Computed values

Q: What does DFT (r2SCAN) give for orthorhombic RhCaSrP (Amm2, orthorhombic)?
A: The solar energy absorption of an opaque layer is 58 %, the visible light transmittance of a 10 nm film is 31 %, the hyperbolic spectral bandwidth Δ(ħω) is 0.00 eV and the average interband contribution to Im(ε) in the 800–2500 nm range is 7.7.

Task: estimate the DFT (r2SCAN) result for La2NiPN (P21/m).
Answer: solar energy absorption of an opaque layer 60 %, visible light transmittance of a 10 nm film 37 %, hyperbolic spectral bandwidth Δ(ħω) 0.00 eV and average interband contribution to Im(ε) in the 800–2500 nm range 13

Task: estimate the DFT (r2SCAN) result for ScNiP (Pnma).
Answer: solar energy absorption of an opaque layer 50 %, visible light transmittance of a 10 nm film 23 %, hyperbolic spectral bandwidth Δ(ħω) 0.00 eV and average interband contribution to Im(ε) in the 800–2500 nm range 21

Q: What does DFT (r2SCAN) give for hexagonal AuCuSr₂As₂ (P-6m2, hexagonal)?
A: The solar energy absorption of an opaque layer is 61 %, the visible light transmittance of a 10 nm film is 24 %, the hyperbolic spectral bandwidth Δ(ħω) is 0.00 eV and the average interband contribution to Im(ε) in the 800–2500 nm range is 5.8.

Task: estimate the DFT (r2SCAN) result for TiTe (I41md).
Answer: solar energy absorption of an opaque layer 51 %, visible light transmittance of a 10 nm film 29 %, hyperbolic spectral bandwidth Δ(ħω) 0.00 eV and average interband contribution to Im(ε) in the 800–2500 nm range 32

Task: estimate the r2SCAN+U result for trigonal MnBaAsO₆ (P312, trigonal).
Answer: solar energy absorption of an opaque layer 83 %, visible light transmittance of a 10 nm film 94 %, hyperbolic spectral bandwidth Δ(ħω) 0.00 eV and average interband contribution to Im(ε) in the 800–2500 nm range 5.8

Q: What does DFT (r2SCAN) give for orthorhombic AuCuCa₄N₂ (Amm2, orthorhombic)?
A: The solar energy absorption of an opaque layer is 56 %, the visible light transmittance of a 10 nm film is 41 %, the hyperbolic spectral bandwidth Δ(ħω) is 0.77 eV and the average interband contribution to Im(ε) in the 800–2500 nm range is 8.0.

Task: estimate the DFT (r2SCAN) result for BaCuP (P-6m2).
Answer: solar energy absorption of an opaque layer 63 %, visible light transmittance of a 10 nm film 33 %, hyperbolic spectral bandwidth Δ(ħω) 0.00 eV and average interband contribution to Im(ε) in the 800–2500 nm range 0.82

Task: estimate the DFT (r2SCAN) result for cubic GaRhNiTi (F-43m, cubic).
Answer: solar energy absorption of an opaque layer 48 %, visible light transmittance of a 10 nm film 25 % and average interband contribution to Im(ε) in the 800–2500 nm range 44

Q: What does r2SCAN+rVV10 give for monoclinic Ag₂Sr₃Sb₄ (C2/m, monoclinic)?
A: The solar energy absorption of an opaque layer is 53 %, the visible light transmittance of a 10 nm film is 40 %, the hyperbolic spectral bandwidth Δ(ħω) is 0.00 eV and the average interband contribution to Im(ε) in the 800–2500 nm range is 25.

Q: What does DFT (r2SCAN) give for AgNbS3 (Cmcm)?
A: The solar energy absorption of an opaque layer is 62 %, the visible light transmittance of a 10 nm film is 37 %, the hyperbolic spectral bandwidth Δ(ħω) is 0.00 eV and the average interband contribution to Im(ε) in the 800–2500 nm range is 3.2.

Q: What does r2SCAN+rVV10 give for monoclinic AuSr₂Sb₂ (C2/m, monoclinic)?
A: The solar energy absorption of an opaque layer is 59 %, the visible light transmittance of a 10 nm film is 27 %, the hyperbolic spectral bandwidth Δ(ħω) is 0.00 eV and the average interband contribution to Im(ε) in the 800–2500 nm range is 6.3.

Task: estimate the DFT (r2SCAN) result for MnP-type FeAs (Pnma).
Answer: solar energy absorption of an opaque layer 45 %, visible light transmittance of a 10 nm film 17 %, hyperbolic spectral bandwidth Δ(ħω) 0.00 eV and average interband contribution to Im(ε) in the 800–2500 nm range 33

Task: estimate the DFT (r2SCAN) result for orthorhombic silver telluride (Ag₂Te) (Pmmn, orthorhombic).
Answer: solar energy absorption of an opaque layer 62 %, visible light transmittance of a 10 nm film 35 %, hyperbolic spectral bandwidth Δ(ħω) 0.00 eV and average interband contribution to Im(ε) in the 800–2500 nm range 4.7

Q: What does DFT (r2SCAN) give for trigonal Pt₂PaAcGe₂ (P-3m1, trigonal)?
A: The solar energy absorption of an opaque layer is 50 %, the visible light transmittance of a 10 nm film is 28 %, the hyperbolic spectral bandwidth Δ(ħω) is 0.00 eV and the average interband contribution to Im(ε) in the 800–2500 nm range is 29.

Task: estimate the DFT (r2SCAN) result for monoclinic CoLaC (P2₁/c, monoclinic).
Answer: solar energy absorption of an opaque layer 48 %, visible light transmittance of a 10 nm film 21 %, hyperbolic spectral bandwidth Δ(ħω) 0.00 eV and average interband contribution to Im(ε) in the 800–2500 nm range 26